Computed values

Fe5AsN4 (space group I-4) | r2SCAN+rVV10 | magnetic moment per atom: 0.00 μB/atom
NaGe3P3 (space group Pmc21), electrons | HSE06 + spin-orbit coupling | Seebeck coefficient at room temperature and a carrier concentration of 1e+18 cm⁻³: -371 μV K⁻¹ | Seebeck coefficient at room temperature and a carrier concentration of 1e+19 cm⁻³: -184 μV K⁻¹ | Seebeck coefficient at room temperature and a carrier concentration of 1e+20 cm⁻³: -60 μV K⁻¹ | Seebeck coefficient at room temperature and a carrier concentration of 1e+21 cm⁻³: -72 μV K⁻¹
Cd2Hg3S2Te3 (space group Cm) | r²SCAN (remark: doubtful: the k-mesh, or the interpolation on it, may be too coarse) | unit-cell parameter a: 7.711 angstrom | unit-cell edge length b: 4.471 angstrom
RbTl2ScBr6 (space group R-3) | r2SCAN+rVV10 | E_hull: 45 meV per atom | cohesive energy (E_coh): 3.41 eV/atom | ρ: 4.73 g cm⁻³ | formation energy E_f calculated with spin–orbit coupling (SOC): -1.511 eV/atom
SrPdCu4 (space group P-6m2) | GGA-PBEsol (remark: doubtful: the k-mesh, or the interpolation on it, may be too coarse) | electronic density of states near the Fermi level (within about 0.2 eV): 0.283 states/eV per atom
VWCrMn (space group F-43m) | r²SCAN | imaginary dielectric function ε2 (interband only) at 0.5 eV: 41 | imaginary dielectric function ε2 (interband only) at 0.75 eV: 25 | imaginary dielectric function ε2 (interband only) at 1 eV: 29 | imaginary dielectric function ε2 (interband only) at 1.25 eV: 31 | imaginary dielectric function ε2 (interband only) at 1.5 eV: 28 | imaginary dielectric function ε2 (interband only) at 2 eV: 36
RaLa2F8 (space group C2/m) | r²SCAN | La–F nearest-neighbor distance: 2.38 angstrom | Ra–F nearest-neighbor distance: 2.79 angstrom
Y2Pd2Bi (space group P4/mbm) | r²SCAN | electric field gradient (EFG) Vzz at yttrium nuclei: 6.12 ×10²¹ V/m² | asymmetry parameter of the electric field gradient at Y: 0.83 | electric field gradient (EFG) Vzz at palladium nuclei: 9.20 ×10²¹ V/m² | asymmetry parameter of the electric field gradient at Pd: 0.74 | magnitude of the Pd quadrupole coupling constant: 147 MHz | highest zero-field quadrupole resonance frequency of the Pd nuclei: 40.5 MHz
trigonal Si3N4(10-10)/orthorhombic LaGaO3(100) stack | r2SCAN+rVV10 with HSE06 band edges | VBO (Si3N4 − LaGaO3): 2.33 eV | CBO (Si3N4 − LaGaO3): 2.97 eV
Tb2NiMnO6 (space group P21/c) | r2SCAN+U (remark: 4f levels left out) | computed minimum direct energy gap: 2.34 eV
cubic InP(110)/rhombohedral BaTiF6(01-12) stack | r2SCAN+rVV10 with HSE06 band edges | VBO (InP − BaTiF6): 5.31 eV | CBO (InP − BaTiF6): 0.05 eV
K5TlBr6 (space group C2/m) | r2SCAN+rVV10 | K–Br nearest-neighbor distance: 3.25 angstrom | Tl–Br nearest-neighbor distance: 3.31 angstrom
Sc2S3 (discandium trisulfide) (space group C2/c), evaluated at temperature T = 600 K | r²SCAN | cubic-to-harmonic force ratio in percent at classical thermal displacements: 24 | 4ph percentage of the scattering rate of heat-carrying modes: 10 | coherences' conductivity κC as a percentage of total lattice thermal conductivity: 14
Li5ReO6 (space group C2/m) | r²SCAN | highest polar longitudinal optical phonon frequency: 803 1/cm
Sr2Ag3ZnSn4 (space group P-4m2) | r²SCAN | D(EF) with spin-orbit interaction: 0.34 per eV per atom
Ca2Ru2Ga2C (space group C2/m) | r²SCAN | elastic constant C44: 50.9 GPa | elastic constant C55: 44.1 GPa | elastic constant C66: 47.4 GPa | elastic constant C15: 14.1 GPa | elastic constant C25: 11.7 GPa | elastic constant C35: -9.6 GPa
TiGeSi (space group C2/m) | OFR2 | electronic density of states near the Fermi level (within about 0.2 eV): 0.512 states/eV per atom
Y2TeSe (space group P4mm), in the In2TeSe lattice | r²SCAN | electronic density of states near the Fermi level (within about 0.2 eV): 0.506 states/eV per atom | average band velocity magnitude at EF: 5.246 10⁵ m/s | direction-averaged ωp: 3.878 eV | ab-plane unscreened plasma frequency: 4.345 eV | free-carrier plasma energy in the c direction: 2.712 eV | orientation-averaged ρλ product: 19.52 10⁻¹⁶ Ω m²
monoclinic NbSe3(001) on top of spinel ZnAl2S4(110) | r2SCAN+rVV10 with HSE06 band edges (remark: this method failed a lab check: a barrier's change between two metals on one substrate) | n-SBH: 0.81 eV | p-SBH: 2.60 eV
CsLiBaF4 (space group Cmcm) | r²SCAN | hole eff. mass (c direction): 1.3 m0 | hole effective mass along [100]: 2.0 m0 | mh* along b: 16 m0
Si7Sn (space group I-42m) | HSE06 | computed direct gap Eg,dir: 1.190 eV
LaCo3Cr4O12 (space group Im-3) | r2SCAN+U | elastic constant C11: 405 GPa | elastic constant C12: 129 GPa | elastic constant C44: 90.1 GPa
DyHg3 (space group P63/mmc) | r²SCAN | plasma frequency: 5.15 eV | Fermi-surface rms average of vF: 7.31 ×10⁵ m/s | ρλ: 14.2 ×10⁻¹⁶ Ω m² | smallest principal plasma frequency: 4.93 eV | largest intraband plasma frequency: 5.26 eV | ρλ product along the best axis: 13.7 ×10⁻¹⁶ Ω m²
Cs2NaVS4 (space group P21/m) | r2SCAN+rVV10 shifted to the HSE06 gap | computed absorption onset energy minus bandgap: 0.07 eV | lowest photon energy with direct absorption coefficient α_dir ≥ 10 μm⁻¹: 2.88 eV | absorption coefficient at 589 nm from direct transitions: 0.00 per μm | limiting efficiency of a 0.5-micrometre-thick solar cell based on the direct absorption spectrum: 8.5 %